Calculated properties

| crystal | space group | system | method | remark | result |
|---|---|---|---|---|---|
| Mo1 Sn1 W1 | No. 139 | - | DFT (PBEsol) | - | bulk modulus 167 GPa |
| Ba1 Ga3 Zn1 | No. 107 | - | r2SCAN meta-GGA | - | quadrupole coupling size (Zn) 1.64 MHz; highest NQR line (Zn) 0.491 MHz |
| Al3 Y4 | No. 191 | - | r2SCAN meta-GGA | - | plasma frequency 2.91 eV; rms Fermi velocity 3.47 ×10⁵ m/s; resistivity times mean free path 22.6 ×10⁻¹⁶ Ω m²; lowest plasma frequency 2.84 eV; highest plasma frequency 3.04 eV; resistivity times mean free path along best axis 18.0 ×10⁻¹⁶ Ω m² |
| C₁₂H₁₈NiO₄ | No. 2 | - | r2SCAN + spin-orbit coupling | - | valence spin splitting 0.00 meV; valence spin splitting coefficient α 0.00 eV Å; conduction spin splitting 0.00 meV; conduction spin splitting coefficient α 0.00 eV Å |
| Al3 Sr1 Zn1 | No. 63 | - | r2SCAN meta-GGA | - | electrons per atom (filled shells, Zn 3d) 9.9; band centre from the Fermi level (filled shells, Zn 3d) -7.58 eV; electrons per atom (filled shells, Al 3p) 2.6; band centre from the Fermi level (filled shells, Al 3p) -2.84 eV |
| Pd2PtAu3 | P-1 | - | r2SCAN meta-GGA | - | states at the Fermi level per eV per atom of its element (Pd 4d) 0.70; states at the Fermi level per eV per atom of its element (Pt 5d) 1.14; states at the Fermi level per eV per atom of its element (Au 5d) 0.14 |
| α-quartz germanium(IV) oxide | - | N_O–Hf_Ge pair | r2SCAN meta-GGA | - | lowest energy found relative to the nearest pair (charge -1, 3.39 Å apart) -0.75 eV; lowest energy found relative to the nearest pair (charge -1, 3.42 Å apart) -1.19 eV; lowest energy found relative to the nearest pair (charge -1, 3.63 Å apart) -0.63 eV; lowest energy found relative to the nearest pair (charge -1, 4.08 Å apart) -0.57 eV |
| ScPdAu4 | - | (010) film, about 9 Å thick (on the ordered crystal's own axes), with Zn for the outermost Au | HSE06 hybrid DFT | - | work function 4.22 eV |
| Cl2 K1 | No. 139 | - | HSE06 hybrid DFT | without LO-TO splitting | top optical phonon 479 cm-1 |
| Au3 Mn1 Na1 Te4 | No. 215 | - | r2SCAN meta-GGA | - | density 7.201 g/cm³; mean distance to the nearest neighbour 2.729 Å; lattice constant a 6.479 Å; mean distance from the Mn site to its 4 nearest neighbours 2.666 Å |
| Au6 Sn1 Zn8 | No. 148 | - | r2SCAN meta-GGA | - | computed band gap 0.00 eV |
| Nb1 S2 Se2 Sn1 | No. 164 | +1% biaxial strain in the (0001) plane | r2SCAN+D3(BJ) | - | volume 22.7 Å³/atom |
| Cd6 S4 Se4 Sn1 | No. 111 | - | r2SCAN+rVV10 | - | energy of formation -0.69 eV/atom |
| Ir1 Mo3 Zr2 | No. 166 | +4.5% shear strain between [11-20] and [1-100] | HSE06 hybrid DFT | without LO-TO splitting | top optical phonon 300 cm-1 |
| orthorhombic silver aluminium oxide | - | Hᵢ | HSE06 hybrid DFT | - | transition level above valence band (+1/0) 2.32 eV; transition level below conduction band (+1/0) 0.07 eV |
| Al1 Pt1 Th1 | No. 189 | - | r2SCAN meta-GGA | - | resistivity times mean free path along worst axis 45.0 ×10⁻¹⁶ Ω m² |